Calculated properties

r2SCAN+rVV10 predicts that Ti2AsTe2 (R-3m) has an energy of formation of -0.94 eV per atom. r2SCAN+U predicts that Fe3V5O12 (P1) has an energy of formation of -2.21 eV per atom. DFT (PBE) predicts that Sr3CdPb2 (#164) has an energy of formation of -0.49 eV per atom. r2SCAN meta-GGA predicts that MnTcSb2O6 (#146) has an energy of formation of -1.56 eV per atom. DFT (PBE) predicts that WNiSiP (#186) has an energy of formation of -0.36 eV per atom. r2SCAN+rVV10 predicts that RbInSn2Se6 (#1) has an energy of formation of -0.70 eV per atom. r2SCAN+U predicts that NaCuNiF6 (P21) has an energy of formation of -2.21 eV per atom. r2SCAN+rVV10 gives Ca3Sb2 (#164) an energy of formation of -1.19 eV per atom. When it is measured, the formation enthalpy is -728 kJ/mol (La2O3 type (D5_2), 298 K). r2SCAN+rVV10 predicts that TlTe2 (#164) has an energy of formation of -0.01 eV per atom. DFT-LDA predicts that TiSSe (P21/m) (remark: doubtful: it includes the strain energy of another functional's geometry) has an energy of formation of -1.31 eV per atom. r2SCAN meta-GGA predicts that Sr2Pd2In (#15) has an energy of formation of -0.71 eV per atom. DFT (PBE) predicts that LaCu5 (#63) has an energy of formation of -0.12 eV per atom. In the lab, LaCu5 (P6/mmm) shows a formation enthalpy of -75.7 kJ/mol (298 K). DFT (PBE) gives LiY2SbO6 (#14) an energy of formation of -2.62 eV per atom. r2SCAN meta-GGA predicts that Si3O5(O2) (#1) has an energy of formation of -2.54 eV per atom. r2SCAN meta-GGA gives Lu5IrBi2 (#140) an energy of formation of -0.81 eV per atom. DFT (PBE) gives ZrTaIr2 (#63) an energy of formation of -0.69 eV per atom.